Formula & Space group & Case & Theory & Remark & Result & expt. \\
\hline
rhombohedral CsF6Rb2U & R3 & - & r²SCAN+U & - & per-atom electron population of the occupied Cs(5p) states 5.9; band center ε_5p − E$_{VBM}$ of occupied Cs states -10.25 eV; per-atom electron population of the occupied Rb(4p) states 6.0; band center ε_4p − E$_{VBM}$ of occupied Rb states -12.70 eV; per-atom electron population of the occupied U(6d) states 0.9; band center ε_6d − E$_{VBM}$ of occupied U states -6.87 eV & - \\
AgNbS$_{3}$ & Cmcm & - & r²SCAN with spin–orbit coupling & The undoped crystal's own electrons and holes change the coefficient by 10 μV/K or more up to 10¹⁹ per cm³ at 300 K, up to 10²⁰ at 600 K and up to 10²⁰ at 900 K, and the second set's often at heavier doping and lower temperature too. Those values hang on the overlap, and on giving electrons and holes the same relaxation time. r2SCAN can close a real gap. HSE06 gives these bands a gap of 0.29 eV & S$_{a}$ (undoped, 300 K) -7 μV K⁻¹; S$_{a}$ (undoped, 600 K) -8 μV K⁻¹; S$_{a}$ (undoped, 900 K) -13 μV K⁻¹; thermopower S (undoped, b direction, 300 K) -25 μV K⁻¹; thermopower S (undoped, b direction, 600 K) -22 μV K⁻¹; thermopower S (undoped, b direction, 900 K) -12 μV K⁻¹ & - \\
Hg4CdSe5 & I-4m2 & - & r²SCAN+rVV10 & - & volume 28.9 Å^3/atom & - \\
PtAu$_{4}$Cu$_{3}$ & Pmmm & - & r2SCAN meta-GGA & - & volume 15.1 Å^3/atom & - \\
Cu2CdSiSe3S & Cm & (001) surface, ending in half a plane of Cu over 2 Se, from the bulk band edges & r2SCAN meta-GGA & - & surface IP 4.78 eV & - \\
CaInGa & P6$_{3}$mc & - & r2SCAN meta-GGA & - & per-atom electron population of the occupied In(5s) states 1.1; E$_{F}$-referenced center of mass of the occupied In 5s partial DOS -6.36 eV; per-atom electron population of the occupied In(5p) states 2.5; E$_{F}$-referenced center of mass of the occupied In 5p partial DOS -2.94 eV; per-atom electron population of the occupied Ga(4s) states 1.2; E$_{F}$-referenced center of mass of the occupied Ga 4s partial DOS -6.84 eV & - \\
2H-PbI2 & P-3m1 & - & r²SCAN+rVV10 & - & shear elastic modulus 7 GPa; Young's modulus E 18 GPa & shear modulus = 6.59 GPa (CdI2 type, 298 K, Hill average of single-crystal elastic constants, Brillouin scattering) \\
tetragonal B2Co5Sc2Zn & P4/mbm & - & r2SCAN meta-GGA & - & formation energy per atom -0.38 eV atom⁻¹ & - \\
LaIrPtAl$_{2}$ & P4/nmm & - & r2SCAN meta-GGA & - & DOS(E$_{F}$) (with SOC) 0.54 per eV per atom; atomization energy per atom with SOC 5.62 eV atom⁻¹ & - \\
NaCrSnSe$_{4}$ & Pm & - & r²SCAN+rVV10 & - & volume 24.9 Å^3/atom & - \\
C$_{18}$H$_{24}$MgN$_{2}$O$_{10}$ & P$\bar{1}$ & - & r²SCAN+rVV10 & - & electron effective mass at 7° from the normal to the bc plane 5.6 m₀; electron effective mass at 7° from [01$\bar{1}$] 12 m₀; electron effective mass at 5° from [011] 30 m₀ & - \\
NaMnZr2F11 & C2/m & - & r²SCAN+U & - & mean-field transition temperature T$_{MF}$ 1.7 K; Curie–Weiss θ -1.9 K & - \\